Calculated properties

* AsCdP in I2₁2₁2₁, #24, substitutional nitrogen impurity at the phosphorus site, under the most favorable growth conditions for the defect: r2SCAN with HSE06 band edges ΔH_f (E_F = E_VBM + E_g/2) 2.33 eV
* BaCuPt₂ in R3̄m, #166: r²SCAN electronic density of states N(E_F) with SO coupling 0.55 per eV per atom
* CaN₄SrTi₂ in P4mm, #99: r²SCAN average volume per atom 14.0 Å^3/atom
* H₂KNaPd in I4mm, #107: PBEsol bulk modulus B 19 GPa
* pentlandite-type Co₈PdS₈: r²SCAN net magnetization 0.00 μB/atom
* Lu₇Ni₂Te₂ in Imm2, #44: r²SCAN number of 5d electrons per lutetium atom in filled states 2.2, E_F-referenced center of mass of the occupied Lu 5d partial DOS -1.98 eV, number of 4f electrons per lutetium atom in filled states 14, E_F-referenced center of mass of the occupied Lu 4f partial DOS -5.12 eV, number of 3d electrons per nickel atom in filled states 8.8, E_F-referenced center of mass of the occupied Ni 3d partial DOS -2.16 eV
* O₁₄P₄Sn₃Zn in P2₁/c, #14: r2SCAN + SOC spin-splitting energy ΔE (VB) 0.00 meV, k-linear spin-splitting coefficient of the valence band 0.00 eV Å, magnitude of the conduction-band spin splitting 0.00 meV, spin-splitting strength α in the conduction band 0.00 eV Å
* Hf3Ru2Pt in P4/mmm: r²SCAN reflection dip wavelength λ_dip 440 nm, dip reflectance 40 %
* AlN₂Sc in P3m1, #156: rSCAN average volume per atom 12.3 Å^3/atom
* Au₄BiSn in F4̄3m, #216: r²SCAN Au–Au nearest-neighbor distance 2.82 Å, d_NN(Au–Bi) 3.31 Å, d_NN(Au–Sn) 3.31 Å
* Hf₂Si₂N₂O₅ glass, carbon at an interstitial site, average over sites: HSE06 (remark: this method missed its lab check in oxides; a learned potential made the glass) E_t − E_V, vertical transition -1 → -2 3.91 eV, vertical trap depth below the conduction band edge for q = -1 → -2 0.47 eV, E_t − E_V, vertical transition -2 → -1 1.41 eV, vertical trap depth below the conduction band edge for q = -2 → -1 2.97 eV
* BrLaTe in Pnma, #62: r2SCAN+rVV10 E_form -2.08 eV atom⁻¹
* AgAuSc₃ in Cmcm, #63: r²SCAN bulk modulus B 86 GPa
* Hf₂₁.₄Mg₁₅.₅La₁.₉O₆₁.₂ glass: r2SCAN+rVV10 (remark: a learned potential made the glass) material density 7.32 g/cm³
* Cr₂GaO₆Sc in R3, #146: r2SCAN+U Curie point temperature 23 K, mean-field estimate of the ordering temperature 37 K, Curie–Weiss temperature 37 K, bandwidth of spin-wave excitations 15 meV, D_sw 10 meV Å², A_ex 0.24 pJ/m
* O₆PtSr₄ in R3̄c, #167: r²SCAN thermal expansion coefficient along the a axis at 300 K 12.9 ×10⁻⁶ K⁻¹, α_b (300 K) 12.9 ×10⁻⁶ K⁻¹, coefficient of thermal expansion (CTE) in the c direction at 300 K 9.8 ×10⁻⁶ K⁻¹
* Ba₂Se₄Si in P2₁/m, #11, silicon self-interstitial, under the most favorable growth conditions for the defect: r2SCAN+rVV10 with HSE06 band edges defect formation energy at the valence band maximum (q = +4) 0.00 eV, defect formation energy at the valence band maximum (q = +3) 0.23 eV, defect formation energy at the valence band maximum (q = +2) 0.21 eV, defect formation energy at the valence band maximum (q = +1) 1.86 eV, defect formation energy at the valence band maximum (q = 0) 2.96 eV, defect formation energy at the valence band maximum (q = -1) 4.76 eV
* LaTh2Si6 in I41/amd, (112) surface: r²SCAN surface energy σ 0.90 J/m2
* GaSiTe in R3̄m, #166, absolute temperature 300 K: r2SCAN+rVV10 wavenumber below which modes carry 50% of the heat in a polycrystal with 100 nm grains 71 cm-1, wavenumber below which modes carry 90% of the heat in a polycrystal with 100 nm grains 193 cm-1
* Al₃Au₂Ba in C2/m, #12: r²SCAN Drude plasma frequency 4.19 eV, rms band velocity at the Fermi level 6.42 ×10⁵ m/s, interconnect figure of merit ρλ 20.0 ×10⁻¹⁶ Ω m², minimum plasma energy ħω_p 2.24 eV, maximum plasma frequency 5.80 eV, resistivity–mean free path product along the best axis 10.9 ×10⁻¹⁶ Ω m²
* Cd₂O₃Zn in Imm2, #44, substitutional chromium impurity at the zinc site, under the most favorable growth conditions for the defect: r2SCAN with HSE06 band edges (remark: further charges may be stable; Its formation energy is below zero at every Fermi level, so either the crystal takes up this defect in bulk, or a competing phase that would limit it isn't listed) ΔH_f (E_F = E_VBM + E_g/2) -1.40 eV
* fluorite CaF₂, oxygen–oxygen complex (O_F–O_F): HSE06 E_bind ((O_F–O_F)× formed from O_F× + O_F×, positive = bound) 1.61 eV, E_bind ((O_F–O_F)′′ formed from O_F′ + O_F′, positive = bound) -0.67 eV
* beta-MgMoO₄: HSE06 E_form -2.32 eV atom⁻¹; vs lab value: formation enthalpy = -2.425 eV/atom (298 K)
* (001)-oriented AsPSc₂ surface in P4/nmm, #129, slab: large: the study of adsorption in BEEF-vdW (on RPBE's structures) BEEF-vdW error estimate for E_ads(O) 0.26 eV